Calculations on holes in tetragonal terbium oxytelluride in I4/mmm with r2SCAN + spin-orbit coupling yield a peak relaxation-time-normalized power factor at room temperature of 38 ×10¹⁰ W/(m K² s), a peak relaxation-time-normalized power factor at 600 K of 84 ×10¹⁰ W/(m K² s) and a peak relaxation-time-normalized power factor at 900 K of 130 ×10¹⁰ W/(m K² s).
Calculations on electrons in BaMgZn2F8 in P-1 with HSE06 + spin-orbit coupling yield a peak relaxation-time-normalized power factor at room temperature of 3.1 ×10¹⁰ W/(m K² s), a peak relaxation-time-normalized power factor at 600 K of 8.6 ×10¹⁰ W/(m K² s) and a peak relaxation-time-normalized power factor at 900 K of 16 ×10¹⁰ W/(m K² s).
With HSE06 + spin-orbit coupling, we obtain for holes in tetragonal KNaMoO2F4 in P4/nmm (remark: The holes are so heavy that they may hop rather than move in bands, which the calculation assumes) a peak relaxation-time-normalized power factor at room temperature of 9.7 ×10¹⁰ W/(m K² s), a peak relaxation-time-normalized power factor at 600 K of 9.4 ×10¹⁰ W/(m K² s) and a peak relaxation-time-normalized power factor at 900 K of 8.6 ×10¹⁰ W/(m K² s).
With HSE06 + spin-orbit coupling, we obtain for free carriers (electrons) in orthorhombic strontium aluminum nitride (Sr3Al2N4) in Pnna a peak relaxation-time-normalized power factor at room temperature of 2.4 ×10¹⁰ W/(m K² s), a peak relaxation-time-normalized power factor at 600 K of 6.5 ×10¹⁰ W/(m K² s) and a peak relaxation-time-normalized power factor at 900 K of 11 ×10¹⁰ W/(m K² s).